Pd3Al (Immm) by PBEsol -> unit cell volume (8 atoms) 114.6 Å³
LaNi<sub>9</sub>Re<sub>2</sub> (R-3m) by r2SCAN -> unit cell volume (hexagonal axes, 36 atoms) 458.3 Å³
TiVAl6 (P4/mmm) by PBE -> unit cell volume (8 atoms) 122.6 Å³, volume per atom 15.33 Å³
SSe<sub>3</sub>SiSn<sub>2</sub> (Cm) by PET-OMAD-S (machine-learned potential) -> unit cell volume (14 atoms) 387.4 Å³, volume per atom 27.67 Å³
AsIn<sub>4</sub>PSb<sub>2</sub> (P3m1) by r2SCAN+D3(BJ)-ATM -> unit cell volume 245.5 Å³, number of formula units Z 1
DyK<sub>2</sub>O<sub>6</sub>Re (Fm-3m) by PBE0 -> unit cell volume 558.4 Å³, number of formula units Z 4
AlP (P4<sub>2</sub>/mnm) by HSE06 -> unit cell volume 172.0 Å³, number of formula units Z 4, volume per atom 21.50 Å³
CdPSSc (R3m) by HSE06 -> unit cell volume (hexagonal axes) 308.6 Å³, number of formula units Z 3
Sr2GaMoO6 (I4/m) by r2SCAN+U -> unit cell volume (20 atoms) 242.2 Å³, volume per atom 12.11 Å³
Sn5As4P (I4/mmm) by PET-MAD-S 1.6 (machine-learned potential) -> unit cell volume 468.4 Å³, number of formula units Z 2, volume per atom 23.42 Å³
PbCu6O2(SeO3)2Cl5 (C2/m) by r2SCAN+rVV10 -> unit cell volume (Z = 4) 1483 Å³
CaK<sub>2</sub>Rb<sub>2</sub>Sb<sub>4</sub>Sr<sub>3</sub> (Fmm2) by PBEsol -> unit cell volume 2040 Å³, number of formula units Z 4, volume per atom 42.51 Å³
AgCu<sub>16</sub>Ge<sub>7</sub>Mg<sub>8</sub>Te<sub>32</sub> (I-42m) by r2SCAN+rVV10 -> unit cell volume (128 atoms) 3589 Å³
AlCuNi (Cmcm) by PBEsol -> unit cell volume (Z = 4) 139.5 Å³, volume per atom 11.63 Å³
Mn<sub>7</sub>Ni<sub>3</sub> (C2/m) by PBEsol (remark: not the ground state; doubtful) -> unit cell volume 211.0 Å³, number of atoms in the cell 20
zinc-blende GeSi (F-43m) by PBEsol -> unit cell volume (8 atoms) 169.8 Å³
LiThPt2Ga2 (P-3m1) by r2SCAN -> unit cell volume (6 atoms) 110.2 Å³
CaSe<sub>8</sub>Ti<sub>4</sub> (R-3m) by PBE -> unit cell volume (hexagonal axes, 39 atoms) 951.5 Å³, volume per atom 24.40 Å³
CsCo2P2 (I4/mmm) by BLYP -> unit cell volume (Z = 2) 213.8 Å³
SrIrAl2 (R-3m) by r2SCAN -> unit cell volume (hexagonal axes, Z = 3) 271.0 Å³
KCu3O2 (P2) by MACE-MPA-0 (machine-learned potential) -> unit cell volume (12 atoms) 197.9 Å³
AuGe<sub>4</sub>La<sub>2</sub>Pd<sub>3</sub> (P-4m2) by r2SCAN -> unit cell volume (Z = 1) 198.0 Å³, volume per atom 19.80 Å³
Al<sub>2</sub>CsF<sub>15</sub>Ti<sub>2</sub> (R-3c) by r2SCAN -> unit cell volume (hexagonal axes) 1724 Å³, number of formula units Z 6, volume per atom 14.37 Å³
CrCuTe4 (P2/m) by r2SCAN+rVV10 -> unit cell volume 156.7 Å³, number of atoms in the cell 6, volume per atom 26.12 Å³